Calculated properties

Formula & Symmetry & Case & Functional & Remark & Result \\
\hline
ReWZr & Imma, #74 & - & DFT-r2SCAN & - & volume per atom 17.9 Å3/atom \\
rock-salt praseodymium(III) nitride & - & - & r2SCAN + SOC & The undoped crystal's own electrons and holes change the coefficient by 10 μV/K or more up to 10¹⁹ per cm³ at 300 K, up to 10²⁰ at 600 K and up to 10²⁰ at 900 K, and the second set's often at heavier doping and lower temperature too. Those values, of which some even have their sign reversed, hang on the gap, and on giving electrons and holes the same relaxation time. r2SCAN usually makes a gap too narrow. In the DFT code and without spin-orbit coupling, HSE06 gives these bands a gap of 0.54 eV & intrinsic Seebeck coefficient at 300 K -76 μV/K; intrinsic Seebeck coefficient at 600 K -43 μV/K; intrinsic Seebeck coefficient at 900 K -26 μV/K \\
Co$_2$FeScC & P4/mmm, #123 & - & DFT-r2SCAN & - & ε′(633 nm) 8.3; ε$_2$ at 633 nm 20 \\
Ir$_3$Ru & C2/m, #12 & substitutional Ni impurity at the Ir site (site 3 of 3), sublattice concentration 1/24 & DFT-HSE06 & - & ΔE$_{sub}$ 0.59 eV \\
eldfellite (sodium ferric sulfate) & - & - & r2SCAN+U & - & Weiss temperature θ$_W$ -49 K \\
Sn$_6$Ag$_6$Y & Immm, #71 & - & DFT-r2SCAN & - & unscreened Drude plasma energy 4.62 eV; lowest unscreened intraband plasma energy over electric-field directions 3.85 eV; ħω of the lowest plasmon 11.83 eV; plasmonic figure of merit −ε′/ε″ at 633 nm 0.54; solar absorptivity of the opaque material 29 %; VLT (10 nm film) 18 % \\
FeMnB$_2$ & Amm2, #38 & - & DFT-r2SCAN & - & relative change in magnetic moment per unit volumetric strain, (dM/M)/(dV/V) 1.15; bulk modulus of elasticity 238 GPa \\
ZnFe$_5$Ti$_4$ & P4/mmm, #123 & - & DFT-r2SCAN & - & electric field gradient V$_{zz}$ at Zn -0.73 ×10²¹ V/m²; EFG asymmetry (Zn) 0.00; Zn quadrupolar coupling magnitude 2.15 MHz; highest nuclear quadrupole resonance frequency of zinc 0.645 MHz \\